Computed values

| Crystal | Symmetry | Method | Result |
|---|---|---|---|
| Mg2Pd8Te | Immm, No. 71 | r2SCAN | CIELAB lightness 80; a* coordinate in CIELAB color space 0.00; CIELAB b* 4; metric chroma C*ab 4 |
| Nb4Ru5Al | P4/mmm, No. 123 | r2SCAN | CIELAB lightness 80; a* coordinate in CIELAB color space -1; CIELAB b* -1; metric chroma C*ab 2 |
| Ti3CuC | Pm-3m, No. 221 | r2SCAN | CIELAB lightness 79; a* coordinate in CIELAB color space -3; CIELAB b* 6; metric chroma C*ab 7 |
| Ca4Bi2N | I4/mmm, No. 139 | r²SCAN+rVV10 | CIELAB lightness 49; a* coordinate in CIELAB color space -4; CIELAB b* -17; metric chroma C*ab 17 |
| Sc6AuP2Se3 | C2/m | r2SCAN | CIELAB lightness 60; a* coordinate in CIELAB color space 7; CIELAB b* -2; metric chroma C*ab 7 |
| Ti2AgZn | P4/mmm, No. 123 | r2SCAN | CIELAB lightness 77; a* coordinate in CIELAB color space -1; CIELAB b* -2; metric chroma C*ab 2 |
| V4Mo3Cr | P4/mmm, No. 123 | r2SCAN | CIELAB lightness 82; a* coordinate in CIELAB color space -2; CIELAB b* 1; metric chroma C*ab 3 |
| Y2ZnTe | R-3m, No. 166 | r²SCAN+rVV10 | CIELAB lightness 64; a* coordinate in CIELAB color space 9; CIELAB b* 0.00; metric chroma C*ab 9 |
| La3ZrPd12 | P4/mmm, No. 123 | r2SCAN | CIELAB lightness 79; a* coordinate in CIELAB color space -3; CIELAB b* 3; metric chroma C*ab 4 |
| Ti2Nb3Ru | P6_3/mmc, No. 194 | r2SCAN | CIELAB lightness 80; a* coordinate in CIELAB color space 2; CIELAB b* 2; metric chroma C*ab 3 |
| HfPtAl5 | P4/mmm, No. 123 | r2SCAN | CIELAB lightness 78; a* coordinate in CIELAB color space 3; CIELAB b* 2; metric chroma C*ab 4 |
| La3Ni8Cu | R3m, No. 160 | r2SCAN | CIELAB lightness 79; a* coordinate in CIELAB color space 0.00; CIELAB b* 2; metric chroma C*ab 2 |
| BaLaIn | P4/nmm, No. 129 | r2SCAN | CIELAB lightness 78; a* coordinate in CIELAB color space -3; CIELAB b* -3; metric chroma C*ab 5 |
| Au3InAl | P2_1/m, No. 11 | r2SCAN | CIELAB lightness 90; a* coordinate in CIELAB color space 0.00; CIELAB b* 1; metric chroma C*ab 1 |
| SmTl3 | Pm-3m | r2SCAN | CIELAB lightness 88; a* coordinate in CIELAB color space -2; CIELAB b* 7; metric chroma C*ab 7 |
| Y2H2S | P-3m1, No. 164 | r2SCAN | CIELAB lightness 69; a* coordinate in CIELAB color space 3; CIELAB b* -2; metric chroma C*ab 3 |
| Hf6Ni7Ga16 | Fm-3m, No. 225 | r2SCAN | CIELAB lightness 79; a* coordinate in CIELAB color space 0.00; CIELAB b* 1; metric chroma C*ab 1 |
| Co2AuGe4 | R-3m, No. 166 | r2SCAN | CIELAB lightness 76; a* coordinate in CIELAB color space 2; CIELAB b* 0.00; metric chroma C*ab 2 |
| La4As3 | I-43d, No. 220 | r²SCAN+rVV10 | CIELAB lightness 60 |
| Mg2In2Bi | P4/mbm | r²SCAN+rVV10 | CIELAB lightness 93; a* coordinate in CIELAB color space 1; CIELAB b* 4; metric chroma C*ab 4 |
| Ho2RhGe2 | C2/m | r2SCAN | CIELAB lightness 72; a* coordinate in CIELAB color space 3; CIELAB b* 1; metric chroma C*ab 3 |
| Rh3Bi | Pm-3m, No. 221 | r2SCAN | CIELAB lightness 88; a* coordinate in CIELAB color space -5; CIELAB b* 1; metric chroma C*ab 5 |
| Cu5InSi | P4/mmm | r2SCAN | CIELAB lightness 80; a* coordinate in CIELAB color space 14; CIELAB b* 6; metric chroma C*ab 15 |
| LaY2Pd2Al7 | R-3m | r2SCAN | CIELAB lightness 78; a* coordinate in CIELAB color space 0.00; CIELAB b* 0.00; metric chroma C*ab 0.00 |
| Zr3PN6 | Cmc2_1, No. 36 | r2SCAN | CIELAB lightness 52; a* coordinate in CIELAB color space 1; CIELAB b* -3; metric chroma C*ab 4 |
| ScMo | Imma | r2SCAN | CIELAB lightness 77; a* coordinate in CIELAB color space 1; CIELAB b* -3; metric chroma C*ab 3 |
| Th2RuPt3Si4 | P-4m2, No. 115 | r2SCAN | CIELAB lightness 76; a* coordinate in CIELAB color space -1; CIELAB b* 2; metric chroma C*ab 2 |
| La2Pd17 | R-3m, No. 166 | r2SCAN | CIELAB lightness 80; a* coordinate in CIELAB color space 2; CIELAB b* 2; metric chroma C*ab 3 |
| antiperovskite La3InO | Pm-3m | r²SCAN+rVV10 | CIELAB lightness 81; a* coordinate in CIELAB color space 5; metric chroma C*ab 5 |
| NbNiRhIn | F-43m, No. 216 | r2SCAN | CIELAB lightness 75; a* coordinate in CIELAB color space 4; CIELAB b* -4; metric chroma C*ab 6 |
| KRh2As2 | I4/mmm, No. 139 | r2SCAN | CIELAB lightness 70; a* coordinate in CIELAB color space -5; CIELAB b* -4; metric chroma C*ab 6 |
| YMnGe | Pnma | r2SCAN | CIELAB lightness 74; a* coordinate in CIELAB color space -1; CIELAB b* 4; metric chroma C*ab 4 |